{"formula": "crystalline Ta₃WN₄–a-HfO₂ interface", "xc": "r2SCAN with HSE06 band edges", "remark": "a learned potential made the glass; doubtful", "Schottky barrier height for holes [eV]": 3.461}
{"formula": "Pd3Al on amorphous HfO2", "xc": "r2SCAN with HSE06 band edges", "remark": "a learned potential made the glass; doubtful", "Schottky barrier height for holes [eV]": 3.47}
{"formula": "Co₃Ru–a-ZrO₂ interface", "xc": "r2SCAN with HSE06 band edges", "remark": "a learned potential made the glass; doubtful", "Schottky barrier height for holes [eV]": 3.403}
{"formula": "largely disordered IrPb–a-Al₂O₃ interface, interfacial oxygen 7 nm⁻²", "xc": "r2SCAN with HSE06 band edges", "remark": "a learned potential made the glass; doubtful", "Schottky barrier height for holes [eV]": 3.026}
{"formula": "Co₃Zr–a-SiO₂ interface", "xc": "r2SCAN with HSE06 band edges", "remark": "a learned potential made the glass; doubtful", "Schottky barrier height for holes [eV]": 5.348}
{"formula": "crystalline TaZrC2 on amorphous ZrO2 with 7 O/nm² between them", "xc": "r2SCAN with HSE06 band edges", "remark": "a learned potential made the glass; doubtful", "Schottky barrier height for holes [eV]": 4.054}
{"formula": "HfTa–a-HfSiO₄ interface", "xc": "r2SCAN with HSE06 band edges", "remark": "a learned potential made the glass; doubtful", "Schottky barrier height for holes [eV]": 4.894}
{"formula": "a-Ga₀.₉Mg₀.₁O₁.₄₅ in contact with 4H-SiC", "xc": "r2SCAN with hybrid band edges", "remark": "a learned potential made the glass", "hole tunneling barrier [eV]": 2.507}
{"formula": "Ga₃In–a-ZrO₂ interface", "xc": "r2SCAN with HSE06 band edges", "remark": "a learned potential made the glass; doubtful", "Schottky barrier height for holes [eV]": 3.895}
{"formula": "amorphous TiO2 on GaN(0001)", "xc": "r2SCAN with dielectric-dependent hybrid r2SCAN band edges", "remark": "a learned potential made the glass; this method failed its lab check", "hole tunneling barrier [eV]": 0.93, "barrier from the valence band of GaN to the conduction band of TiO₂ [eV]": 3.97, "lab value": "the interface of GaN with TiO2: valence band offset = 0.09 eV (GaN's edge is the higher, oxidised Ti film, XPS)"}
{"formula": "a-Hf₀.₉Nd₀.₁O₁.₉₅ in contact with GaN", "xc": "r2SCAN with hybrid band edges", "remark": "a learned potential made the glass; 4f levels left out", "hole tunneling barrier [eV]": 1.132}
{"formula": "amorphous Sc0.9Ta0.1O1.6 on GaN", "xc": "r2SCAN with hybrid band edges", "remark": "a learned potential made the glass", "hole tunneling barrier [eV]": 0.894}
{"formula": "crystalline Ti₃Al–a-HfO₂ interface, interfacial oxygen 2 nm⁻²", "xc": "r2SCAN with HSE06 band edges", "remark": "a learned potential made the glass; doubtful", "Schottky barrier height for holes [eV]": 4.207}
{"formula": "a-Ga₀.₅Ta₀.₅O₁.₄₅N₀.₃₆ in contact with GaN", "xc": "r2SCAN with hybrid band edges", "remark": "a learned potential made the glass", "hole tunneling barrier [eV]": 0.141}
{"formula": "OsRu on amorphous SiO2", "xc": "r2SCAN with HSE06 band edges", "remark": "a learned potential made the glass; doubtful", "Schottky barrier height for holes [eV]": 4.789}
{"formula": "PbSi₃–a-Al₂O₃ interface", "xc": "r2SCAN with HSE06 band edges", "remark": "a learned potential made the glass; doubtful", "Schottky barrier height for holes [eV]": 4.087}